r2SCAN gives CrFe2Ni5 (I4/mmm) a NN Cr–Fe separation of 2.51 Å, a NN Fe–Ni separation of 2.51 Å and a shortest Ni–Ni distance of 2.51 Å. HSE06 gives GaYRb2Cl6 (#148) a calculated bandgap energy of 4.42 eV. CCSD(T) embedded in RPA+ predicts that oxygen diffusing interstitially in GaN (net charge 0) (remark: this method missed its lab check) has a hopping barrier within the (0 0 1) plane of 1.95 eV. HSE06 gives Ge(111)/NiGe(101) heterointerface with N atoms occupying Ge sites (incorporated dose: 1.79x10^14 at/cm2) (remark: another sort of site lies lower; a coarse k-mesh; an idealized interface; the same calculation in r2SCAN failed its lab check) a Schottky barrier height change for electrons relative to the clean interface of 0.15 eV.